ThCo2Sn2 (P4/nmm); r2SCAN; energy of formation: -0.2 eV per atom
NaLaSb2 (P-62m); r²SCAN+rVV10; energy of formation: -0.9 eV per atom
Na2BaOsH6 (F-43m); r2SCAN; energy of formation: -0.4 eV per atom
Rh2InAl (P4/mmm); r2SCAN; energy of formation: -0.8 eV per atom
LiMnSe2 (P3m1); r2SCAN; energy of formation: -0.8 eV per atom
SrInCl3 (Cmc21); r²SCAN+rVV10; energy of formation: -2.1 eV per atom
Sb2S2BrCl (Pmc21); HSE06+D3; energy of formation: -0.6 eV per atom
BaFe2AsTe2 (Cmcm); r²SCAN+rVV10; energy of formation: -0.7 eV per atom
Tc4O11F6 (P-1); r²SCAN+rVV10; energy of formation: -1.7 eV per atom
Li3Pt (Pm-3m); r2SCAN; energy of formation: -0.4 eV per atom
CsHgScI6 (F-43m); r²SCAN+rVV10; energy of formation: -1.0 eV per atom
Sr7Pd (I4/m); r2SCAN; energy of formation: -0.1 eV per atom
KIn3S4 (I422); r2SCAN; energy of formation: -0.9 eV per atom